Within HSE06, CaLaAgSe3 (Cmcm) is found to have a calculated least direct gap of 2.40 eV and a calculated band gap with spin-orbit coupling of 2.13 eV. Within r²SCAN+rVV10, Ga2S3 (No. 44) (NSP calculation) is found to have a calculated least direct gap of 2.09 eV. In the lab, Ga2S3 (Cc) shows a band gap of 3.2 eV. Cs2LiHg3F12 (No. 148) was studied in r²SCAN, where its calculated least direct gap equals 1.03 eV and its calculated band gap with spin-orbit coupling equals 0.95 eV. Sr3AsP (C2/c) was studied in HSE06, where its calculated least direct gap equals 1.48 eV and its calculated band gap with spin-orbit coupling equals 1.48 eV. Within HSE06, YBO3 (No. 63) is found to have a calculated least direct gap of 6.11 eV and a calculated band gap with spin-orbit coupling of 6.01 eV. Bi2MgPtO6 (P21/c) was studied in HSE06, where its calculated least direct gap equals 3.00 eV, its density equals 9.68 g/cm³ and its energy above competing phases equals 33 meV/atom. MgInGaO4 (No. 74) was studied in HSE06, where its calculated least direct gap equals 3.68 eV and its calculated band gap with spin-orbit coupling equals 3.68 eV. Within HSE06, CoGa(BO3)2 (R-3) is found to have a calculated least direct gap of 4.31 eV and a calculated band gap with spin-orbit coupling of 4.25 eV. Within HSE06, VSe3 (P21/m) is found to have a calculated least direct gap of 0.93 eV. Within HSE06, RaAc2PdO5 (No. 127) is found to have a calculated least direct gap of 4.24 eV, a calculated band gap with spin-orbit coupling of 4.20 eV and a calculated least direct gap with spin-orbit coupling of 4.21 eV. Within r²SCANh, MgMo2O4 (No. 227) is found to have a calculated least direct gap of 2.49 eV, a density of 5.70 g/cm³ and an energy above competing phases of 119 meV/atom. Ba3In2(AsO4)4 (P21/c) was studied in HSE06, where its calculated least direct gap equals 5.01 eV, its calculated band gap with spin-orbit coupling equals 5.01 eV, its density equals 5.23 g/cm³ and its energy above competing phases equals -21 meV/atom.